Computed values

rhombohedral Ga₂Be₅N₂S₅ (R3m) by r2SCAN → volume of the unit cell (hexagonal axes, Z = 3) 560.7 Å³
monoclinic Bi₂₃GdSe₃₀S₆ (Cm) by r2SCAN+rVV10 → volume of the unit cell (120 atoms) 3554 Å³, volume per atom 29.62 Å³
triclinic In₂Ba₄Te₅Se₃ (P1) by PBEsol → volume of the unit cell 480.4 Å³, number of formula units Z 1
ZnP2 (Pna21) by PBEsol → volume of the unit cell (12 atoms) 231.9 Å³
CuO (R3m) by r2SCAN → volume of the unit cell (hexagonal axes) 200.8 Å³, number of formula units Z 9
In3GaO6 (R3) by SevenNet-l3i5 (machine-learned potential) → volume of the unit cell (hexagonal axes) 372.0 Å³, number of formula units Z 3
triclinic C₈H₁₂N₄ (P1̄) by r2SCAN+D3(BJ) (remark: doubtful) → volume of the unit cell 223.0 Å³, number of atoms in the cell 24
triclinic Pd₄Ni₄PtFeCo₂ (P1) by PBEsol → volume of the unit cell (Z = 1) 149.8 Å³
hexagonal Re₃NbS₄Se₄ (P6̄m2) by rev-vdW-DF2 → volume of the unit cell (Z = 1) 233.6 Å³, volume per atom 19.47 Å³
cubic SnFeLa₂S₆ (Fm3̄m) by MACE-MPA-0 (machine-learned potential) → volume of the unit cell (Z = 4) 873.8 Å³
monoclinic C₃H₃IN₂O₃ (P2₁/m) by rVV10 → volume of the unit cell (24 atoms) 305.9 Å³
orthorhombic PdNi₂CoZr₂Ge₃ (Amm2) by PET-OMat-S (machine-learned potential) → volume of the unit cell 270.7 Å³, number of atoms in the cell 18, volume per atom 15.04 Å³
tetragonal CdPb₆S₇ (I4/mmm) by PBEsol → volume of the unit cell 699.9 Å³, number of atoms in the cell 28, volume per atom 25.00 Å³
hexagonal LaGe₂ (lanthanum digermanide) (P6/mmm) by PBEsol → volume of the unit cell (Z = 1) 69.63 Å³, volume per atom 23.21 Å³
rhombohedral BaTiO₃ (barium titanium oxide) (R3̄) by B1WC → volume of the unit cell (hexagonal axes, Z = 6) 417.5 Å³
orthorhombic SnPb₄Se₂Te₃ (Imm2) by LAK → volume of the unit cell 722.1 Å³, number of atoms in the cell 20
monoclinic MoWGe₂Si₂ (Cm) by SCAN → volume of the unit cell 168.9 Å³, number of atoms in the cell 12
PbMnO(BO3) (Pnma) by r2SCAN+U+rVV10 → volume of the unit cell 340.2 Å³, number of atoms in the cell 28
tetragonal NiLaY₂ (P4mm) by PBEsol → volume of the unit cell 104.5 Å³, number of atoms in the cell 4, volume per atom 26.13 Å³
rhombohedral Sn₂PbI₆ (R3̄m) by r2SCAN+rVV10 → volume of the unit cell (hexagonal axes, 27 atoms) 1112 Å³, volume per atom 41.20 Å³
NaCa2PO (P4/mmm) by r2SCAN → volume of the unit cell 94.25 Å³, number of atoms in the cell 5, volume per atom 18.85 Å³
monoclinic Mn₃Li₃O₈ (C2/c) by r2SCAN → volume of the unit cell 530.3 Å³, number of formula units Z 4
triclinic BiBeH₂BO₅ (P1) by r2SCAN → volume of the unit cell (Z = 1) 94.70 Å³
orthorhombic Ag₂S (silver(I) sulfide) (Cmcm) by PET-MAD-S 1.6 (machine-learned potential) → volume of the unit cell 243.6 Å³, number of atoms in the cell 12
monoclinic MoSSe (P2₁/m) by r2SCAN+rVV10 → volume of the unit cell (Z = 2) 118.3 Å³, volume per atom 19.71 Å³
rhombohedral Sn₂Pb₅S₅Se₂ (R3m) by HSE06 → volume of the unit cell (hexagonal axes) 1124 Å³, number of atoms in the cell 42
monoclinic TaTiTe₄ (P2/m) by r2SCAN+rVV10 → volume of the unit cell 168.2 Å³, number of formula units Z 1, volume per atom 28.03 Å³
orthorhombic Bi₃La₄Te (Cmmm) by PET-OMAD-S (machine-learned potential) → volume of the unit cell 562.5 Å³, number of atoms in the cell 16
AgCrO4 (P-1) by r2SCANh → volume of the unit cell (12 atoms) 169.2 Å³
orthorhombic SnCuAg₂S₄ (Fmm2) by PET-OMat-S (machine-learned potential) → volume of the unit cell (32 atoms) 723.8 Å³
HfTiIr4Ga2 (Cmmm) by SOGGA → volume of the unit cell 234.0 Å³, number of formula units Z 2
stishovite (silicon dioxide) (P4₂/mnm) by PBE → volume of the unit cell 48.10 Å³, number of formula units Z 2